With r2SCAN shifted to the HSE06 gap, we obtain for Li2O3Re (R-3c, No. 167) a calculated onset above band gap of 0.26 eV, an onset of direct absorption at 10 per μm of 2.86 eV, a direct absorption at 589 nm of 0.00 per μm and an efficiency of an ideal solar cell 0.5 μm thick by direct absorption of 6.4 %.
With r2SCAN+rVV10, we obtain for the (0001) surface of TlYS2 (R-3m) a surface ionization energy of 4.50 eV.
Calculations on 1T-S2Ti (-2% [11-20] uniaxial strain) with HSE06+D3(BJ) yield an energy relative to the unstrained cell of 3.897 meV/atom and a uniaxial stress, positive in tension of -3.483 GPa.
Calculations on Cu2O4Ra (I41/a, No. 88) with DFT-r2SCAN yield a distance to the next valence band of 0.00 eV.
With DFT-HSE06, we obtain for Pt8SnZn2 (C2/m, No. 12) a calculated band gap of 0.00 eV.
Calculations on CuNi3 (C2/m, No. 12) with DFT-r2SCAN yield a magnetisation of 0.53 T and a spin polarisation at Fermi level of -65 %.
With DFT-r2SCAN, we obtain for Al4Ni15V (P4/mmm, No. 123) a shear modulus of 107 GPa and a Young's modulus of 274 GPa.
With r2SCAN+rVV10, we obtain for C17H19ClN2S (Pc, No. 7) a nearest neighbours (H–N) of 1.03 Å, a nearest neighbours (C–H) of 1.08 Å, a nearest neighbours (C–N) of 1.32 Å, a nearest neighbours (C–C) of 1.38 Å, a nearest neighbours (C–S) of 1.74 Å and a nearest neighbours (H–Cl) of 2.13 Å.